DFT results

With hybrid DFT (HSE06), we obtain for ilmenite CdSnO3 [R-3] an E_form of -1.49 eV/atom. With DFT (r2SCAN), we obtain for Y2Rh3Ge [R-3m, rhombohedral] an E_form of -0.94 eV/atom. With r²SCAN + spin-orbit coupling, we obtain for free holes in tetragonal strontium zirconate [I4/mcm, tetragonal] a thermoelectric power at 300 K and a carrier density of 1e+18 cm⁻³ of 749 μV K⁻¹, a thermoelectric power at 300 K and a carrier density of 1e+19 cm⁻³ of 551 μV K⁻¹, a thermoelectric power at 300 K and a carrier density of 1e+20 cm⁻³ of 354 μV K⁻¹ and a thermoelectric power at 300 K and a carrier density of 1e+21 cm⁻³ of 172 μV K⁻¹. Calculations on PbY2Si2S8 [Cc, monoclinic] with DFT (r2SCAN) yield a mean Bader basin volume V_Bader of Pb of 25.1 Å³, a mean Bader basin volume V_Bader of Y of 15.1 Å³, a mean Bader basin volume V_Bader of Si of 5.3 Å³ and a mean Bader basin volume V_Bader of S of 29.0 Å³. With r²SCAN+rVV10, we obtain for a film of Hf5Te4 (100) [I4/m] on BN (0001) [P63/mmc] a shortest nearest-neighbor distance across the interface of 3.48 Å and an interface dipole barrier of 0.146 eV. Calculations on C2H9N5O7 [P-1, triclinic] with r²SCAN+rVV10 yield a B0 of 29 GPa. With DFT (r2SCAN), we obtain for Cs2TlHg2F7 [I4/mmm] a conduction-band density-of-states effective mass of 0.82 mₑ, an effective conduction band density of states (300 K) of 1.9e+19 cm^-3, a spacing of the two lowest CBs of 0.51 eV, an effective mass of a hole (m*h) of 1.8 mₑ, a hole DOS mass mdh of 10 mₑ and a valence band effective density of states Nv at 300 K of 8.5e+20 cm^-3. With r²SCAN+U, we obtain for MnFeTi2O6 [P1, triclinic] a mean Bader basin volume V_Bader of Mn of 9.8 Å³, a mean Bader basin volume V_Bader of Fe of 9.5 Å³, a mean Bader basin volume V_Bader of Ti of 7.0 Å³ and a mean Bader basin volume V_Bader of O of 12.4 Å³. With r²SCAN+U, we obtain for Li2CrF6 [P21/c, monoclinic] an average Li vibrational frequency ωav of 332 1/cm, an average Cr vibrational frequency ωav of 381 1/cm and an average F vibrational frequency ωav of 317 1/cm. Calculations on C10H8CuN2O6PV [P-1, triclinic] with r²SCAN+rVV10 yield a net magnetic moment μ of 0.00 μ_B/atom. Calculations on strontium hexagallate [P63mc, hexagonal] with DFT (r2SCAN) yield a principal EFG component Vzz at the Sr site of -2.74 ×10²¹ V/m², a ηQ(Sr) of 0.00, an unsigned quadrupole coupling constant (QCC) of Sr of 20.2 MHz and a highest nuclear quadrupole resonance frequency of strontium of 3.36 MHz. With DFT (r2SCAN), we obtain for MnAuSe2 [R-3m, rhombohedral] a volume of 23.3 Å3/atom.